Simulation summary

When NiCrTe4 (C2/m, #12) is calculated with r2SCAN+rVV10, the interlayer slip barrier per unit area is 3.95 meV/Å² and the interlayer sliding barrier (at the harder gap if there are two) is 3.95 meV/Å².
We ran r2SCAN meta-GGA on Pt6SnBi (P4/mmm, #123) and found that its real dielectric function ε1(633 nm) is 12 and its dielectric loss factor ε″ at 633 nm wavelength is 36.